First-principles data

We ran r2SCAN on ordered ZnTe₀.₈S₀.₂ in I4̄ and found that its formation energy is -0.63 eV per atom.